Within r2SCAN meta-GGA, Co$_2$RuIr$_2$ [P$\bar{3}$m1] is found to have an energy of formation of 0.04 eV/atom.